formula & space group & theory & remark & ΔHf [eV per atom] & measured \\
\hline
Y2Co3Ru3B4 & P6/mmm, no. 191 & r2SCAN meta-GGA & - & -0.41 & - \\
Mg3Cd4S5Se2 & R3m, no. 160 & DFT-LDA & doubtful: it includes the strain energy of another functional's geometry & -0.95 & - \\
Ag5Br4F & R3m, no. 160 & r²SCAN+rVV10 & - & -0.47 & - \\
Zr4CdAg & P4/mmm & HSE06 hybrid DFT & - & -0.12 & - \\
Nb6Si3S3Te2Se & P31m, no. 157 & r2SCAN meta-GGA & doubtful: it includes the strain energy of another functional's geometry & -0.62 & - \\
Mg2Ag3Hg & P-3m1, no. 164 & DFT (PBEsol) & - & -0.19 & - \\
LaScGe3 & P6_3/mmc, no. 194 & DFT (PBEsol) & - & -0.77 & - \\
RhAg2Au8 & C2/m, no. 12 & r2SCAN meta-GGA & - & 0.01 & - \\
HfIr & Cmcm & r2SCAN meta-GGA & - & -1.00 & HfIr (phase not stated): formation enthalpy -196.1 kJ/mol (crystal structure not reported) \\
LuScTiCo3 & C2/m, no. 12 & DFT (PBEsol) & - & -0.32 & - \\
AgLaPtAu & R3m, no. 160 & r2SCAN meta-GGA & - & -0.69 & - \\
Ag16Be7NiGe8S32 & C2, no. 5 & r²SCANh & - & -0.54 & - \\
Bi4P2S3 & P-3m1 & r²SCAN+D3(BJ) & - & -0.22 & - \\
CaGeSe2 & Pmc2_1, no. 26 & r2SCAN meta-GGA & - & -1.22 & - \\
CsNa2InCl6 & R3, no. 146 & r²SCAN+rVV10+SOC & - & -1.90 & - \\
HgCdSn2Se4 & C2/m, no. 12 & PET-OMat-S (machine-learned potential) & - & -0.35 & - \\
La6In5Sn & Immm, no. 71 & r2SCAN meta-GGA & - & -0.67 & - \\
InBS3 & R-3c, no. 167 & r²SCAN+rVV10 & - & -0.56 & - \\
In3GaSbAs3 & R3m, no. 160 & GAM & - & -0.14 & - \\
Ir2Si3Te3 & R-3, no. 148 & r2SCAN meta-GGA & - & -0.44 & - \\
Sr2TaNbF14 & Pm & SevenNet-0+D3(BJ) (machine-learned potential) & - & -3.42 & - \\
Ca5As4P4 & C2/m & r2SCAN meta-GGA & - & -1.05 & - \\
GaAlNAs & P222_1, no. 17 & r2SCAN meta-GGA & - & -0.47 & - \\
beta-Sb2O3 & - & r²SCAN+U+rVV10 & - & -1.48 & formation enthalpy -1417 kJ/mol for Sb4O6 (orthorhombic, single crystal, 298 K) \\